DFT results

With r2SCANh, we obtain for Au2 Bi2 Cd1 Cs2 [No. 12] an energy of formation of -0.39 eV/atom. Calculations on Nb2 O9 Sr3 Ti1 [No. 164] with DFT-PBEsol yield an energy of formation of -3.06 eV/atom. Calculations on Cu1 Ga1 O5 V1 [No. 62] with r2SCANh yield an energy of formation of -1.95 eV/atom. With DFT-r2SCAN, we obtain for CoNi [P-6m2] an energy of formation of 0.01 eV/atom. Calculations on Al1 Cu1 Ir1 Zr1 [No. 216] with SevenNet-l3i5 (machine-learned potential) yield an energy of formation of -0.63 eV/atom. With DFT-r2SCAN, we obtain for C1 Ni6 Zn2 [No. 123] an energy of formation of -0.11 eV/atom. Calculations on Ba1 Cu1 S3 Sm1 [No. 63] with DFT-r2SCAN yield an energy of formation of -1.97 eV/atom. With DFT-HSE06, we obtain for Gd1 O1 Se2 Te1 [No. 129] an energy of formation of -1.56 eV/atom. Calculations on Co8 Ge1 Mn4 Si3 [No. 166] with DFT-r2SCAN yield an energy of formation of -0.43 eV/atom. With DFT-r2SCAN, we obtain for Ga1 Pd2 Y1 [No. 62] an energy of formation of -0.92 eV/atom. With DFT-r2SCAN, we obtain for Ag2 Ca2 Nd1 [No. 127] an energy of formation of -0.23 eV/atom. Calculations on Cu1 Ge2 In1 O6 [No. 146] with r2SCAN+rVV10 yield an energy of formation of -1.51 eV/atom. Calculations on Ti4AlSb [C2/m] with DFT-HSE06 (remark: doubtful: it includes the strain energy of another functional's geometry) yield an energy of formation of -0.40 eV/atom. With DFT-r2SCAN, we obtain for LuAlCO [P63mc] an energy of formation of -1.92 eV/atom. With r2SCAN+rVV10, we obtain for Cu4TiTe4 [P-43m] an energy of formation of -0.32 eV/atom. Calculations on Ba1 Li3 Mn1 N3 [No. 148] with DFT-r2SCAN yield an energy of formation of -0.70 eV/atom. With r2SCAN+rVV10, we obtain for Zn2CoS3 [I-4m2] an energy of formation of -0.80 eV/atom. Calculations on Ba2 F1 H1 I2 [No. 11] (2:2 superlattice) with DFT (LDA) yield an energy of formation of -2.53 eV/atom. With DFT-r2SCAN, we obtain for Cu1 Sc1 Se2 Sn1 Te1 [No. 63] an energy of formation of -0.86 eV/atom. Calculations on Ir1 N2 [No. 14] with DFT-r2SCAN yield an energy of formation of 0.30 eV/atom. Calculations on Co3 Si5 W1 [No. 119] with DFT-r2SCAN yield an energy of formation of -0.32 eV/atom. Calculations on Hf2 N4 Ti1 Zr1 [No. 25] with DFT-r2SCAN yield an energy of formation of -1.89 eV/atom. Calculations on Ce2 S4 Sr1 [No. 122] with DFT-r2SCAN yield an energy of formation of -2.44 eV/atom. Calculations on Ba2 Ge4 Ni5 [No. 12] with DFT-r2SCAN yield an energy of formation of -0.47 eV/atom. Calculations on CaBeSe2 [I-42d] with DFT-HSE06 yield an energy of formation of -1.39 eV/atom. With r2SCAN+rVV10, we obtain for K3 S6 Sm1 Tm2 [No. 12] an energy of formation of -2.19 eV/atom. With rVV10, we obtain for ZrTaSnS6 [Cm] an energy of formation of -1.09 eV/atom. Calculations on the random-alloy phase of NixMn1−xMoO4 (x = 0.5) [No. 13] with r2SCAN+U yield an energy of formation of -1.90 eV/atom. With DFT-r2SCAN, we obtain for Mg2 Pt3 Sb3 V1 [No. 9] an energy of formation of -0.70 eV/atom. With DFT-r2SCAN, we obtain for Ba2 In3 Mg1 Pd4 [No. 115] an energy of formation of -0.66 eV/atom. Calculations on Co4 Pt3 [No. 139] with DFT-r2SCAN yield an energy of formation of -0.08 eV/atom. Calculations on YGaO3 [Imma] with SevenNet-0+D3(BJ) (machine-learned potential) yield an energy of formation of -2.79 eV/atom.